r2SCAN shifted to the HSE06 gap run on TlIO3 (space group R3m) finished: onset of direct absorption at 1 per μm = 3.80 eV, calculated onset above band gap = 0.00 eV, onset of direct absorption at 10 per μm = 4.42 eV, direct absorption at 589 nm = 0.00 per μm, efficiency of an ideal solar cell 0.5 μm thick by direct absorption = 0.2 %
r2SCAN+rVV10 shifted to the HSE06 gap run on SrRb2CsCl5 (space group Immm, orthorhombic) finished: onset of direct absorption at 1 per μm = 6.11 eV, calculated onset above band gap = 0.26 eV, onset of direct absorption at 10 per μm = 7.21 eV, direct absorption at 589 nm = 0.00 per μm, efficiency of an ideal solar cell 0.5 μm thick by direct absorption = 0.0 %